Calculated properties

Within r2SCAN, Hf₃CN₂(010) surface (#71) is found to have an E_surf of 1.79 J/m².
Within r2SCAN, TiHf₂N(010) surface (#71) is found to have an E_surf of 2.02 J/m².
Within r²SCAN+rVV10, the (001) surface of KB2C4N (P-1) (remark: may be polar) is found to have an E_surf of 0.36 J/m².
Within r2SCAN, the (10-11) surface of Cu2GaAlO4 (P-3m1) (ending in half a plane of Ga over O) is found to have an E_surf of 1.45 J/m².
Within PBEsol, the (10-11) surface of Zr3Ta2N4 (P63/mmc) is found to have an E_surf of 2.40 J/m².
Within r2SCAN, InAuZn₂O₄(101̄0) surface (#187) is found to have an E_surf of 0.99 J/m².
Within r2SCAN, the (0001) surface of SbN (P63mc) (remark: may be polar) is found to have an E_surf of 0.15 J/m².
SnAu₂BaSb(100) surface (#119) (9.4 Å thick film) was studied in LDA (remark: doubtful: it includes the strain energy of another functional's geometry), where its E_surf equals 0.89 J/m².
Within r²SCAN+rVV10, InPt₂Sr₂(111̄) surface (#15) is found to have an E_surf of 0.95 J/m².
Ba₃Zn₂B₃O₉F(010) surface (#62) was studied in r2SCAN, where its E_surf equals 0.74 J/m².
Within r2SCAN, GaSbTe(100) surface (#62) is found to have an E_surf of 0.05 J/m².
The (105) surface of Cr2Rh3 (I4/mmm) was studied in r2SCAN, where its E_surf equals 2.10 J/m².